Calculated properties

RbMnNpBr6 (P-31c) by r2SCAN+U+rVV10 shifted to the HSE06 gap -> refractive index extrapolated to infinite wavelength 1.73, high-frequency dielectric constant 2.99, refractive index at 589 nm 1.76, birefringence Δn at long wavelengths 0.042, birefringence at a wavelength of 589 nm 0.050, constringence 36
triclinic NaPr(SeO$_4$)$_2$ (P$\bar{1}$), hydrogen interstitial by r2SCAN with HSE06 band edges (remark: 4f levels left out) -> (+1/-1) level relative to the valence band maximum 3.50 eV, (+1/-1) level's depth below the conduction band minimum 2.28 eV
ZnGaAlTeSe3 (P1), holes by HSE06 + spin-orbit coupling -> (PF/τ)_max (300 K) 9.9 ×10¹⁰ W/(m K² s), (PF/τ)_max (600 K) 29 ×10¹⁰ W/(m K² s), (PF/τ)_max (900 K) 46 ×10¹⁰ W/(m K² s)
cubic K$_2$AgSb$_3$O$_9$ (Pn$\bar{3}$), chromium-for-antimony substitution by HSE06 -> (0/-1) level relative to the valence band maximum 0.91 eV, (0/-1) level's depth below the conduction band minimum 2.00 eV, (-1/-2) level relative to the valence band maximum 2.25 eV, (-1/-2) level's depth below the conduction band minimum 0.67 eV